Computed values

Compound, Symmetry, System, Method, Remark, Result, lab value
Ir1 O5 Ru1, "Pmn21, no. 31", -, r2SCAN+rVV10, -, largest atomic magnetic moment 0.57 μB; magnetic polarization J 0.00 T; magnitude of the spin polarisation of the Fermi-level density of states 0.00 %; E(lowest non-FM order) − E(FM) -25.7 meV per magnetic atom, -
B2 C2 Ca1, "I4/mcm, no. 140", Gd_Ca defect, r2SCAN with HSE06 band edges, "further charges may be stable; Its formation energy is below zero at every Fermi level, so either the crystal takes up this defect in bulk, or a competing phase that would limit it isn't listed; 4f levels left out", transition level ε(+1/0) measured from the VBM 0.97 eV; transition level ε(+1/0) measured down from the CBM 0.03 eV, -
Au1 Ba1 Ga1 Pd1 Sn1, "P4/nmm, no. 129", 119Sn Mössbauer spectrum, r2SCAN, -, isomer shift (IS) at the Sn site relative to CaSnO3 or SnO2 1.93 mm/s; Sn quadrupole splitting -0.48 mm/s; zz component of the Sn electric-field-gradient tensor in its principal axis system 5.73 ×10²¹ V/m²; quadrupole asymmetry parameter for tin 0.00, -
Pd2 Sb1 Y1, -, "thin (11-20)-oriented layer, about 11 Å thick (on the ordered crystal's own axes), with Ag for the outermost Pd", PBEsol, -, average nearest-neighbor distance ⟨d_NN⟩ 2.766 angstrom; vertical height h between the lowest and highest atoms 9.754 angstrom; substituent–host nearest-neighbor distance in the film 2.882 angstrom, -
brannerite-type magnesium metavanadate, -, -, r2SCAN, -, formation enthalpy -2.7 eV/atom, formation enthalpy = -2208.3 kJ/mol (298 K)
ErGa2 on top of AlN (0001), -, -, r2SCAN with HSE06 band edges, this method failed its lab check; 4f levels left out, n-type Schottky barrier 2.35 eV; p-type Schottky barrier 3.26 eV, -
"In–Sn–Ga–Al–O glass (19 at.% In, 10.2 at.% Sn, 5.3 at.% Ga, 3.4 at.% Al and 62 at.% O)", -, -, r2SCAN+rVV10, a learned potential made the glass, amorphous limit of thermal conductivity (Cahill–Pohl) at 300 K 0.93 W/m·K; Cahill-Pohl minimum thermal conductivity at high temperature 1.0 W/m·K; longitudinal sound velocity 5.18 km/s; v_T 2.59 km/s, -
C15 LaRh2, -, -, r2SCAN+D4, -, formation enthalpy -0.7 eV/atom, -
F8 H2 K2 Pd1, "P21/c, no. 14", -, r2SCAN+SOC, -, r2SCAN gap with SOC 2.42 eV, -
Cl1 Hg1 Se1, "P-1, no. 2", -, r2SCAN+SOC, -, spin splitting of the valence band 0.00 meV; valence-band linear Rashba/Dresselhaus spin-splitting coefficient 0.00 eV Å; spin splitting Δ_CB 0.00 meV; linear spin-splitting coefficient of the conduction band 0.00 eV Å, -
Cd1 Pb3 Se4, "R-3m, no. 166", -, r2SCAN+rVV10, -, average Bader charge of Pb 0.95 e; average Bader charge of Cd 0.88 e; average Bader charge of Se -0.93 e, -
Sb3 Te1, "R-3m, no. 166", -, r2SCAN+rVV10, -, plasma energy 9.24 eV; rms band velocity at the Fermi level 13.5 ×10⁵ m/s; ρ_0 × λ 8.12 ×10⁻¹⁶ Ω m²; smallest intraband plasma frequency 9.19 eV; largest principal plasma frequency 9.33 eV; ρλ along the most favorable axis 7.97 ×10⁻¹⁶ Ω m², -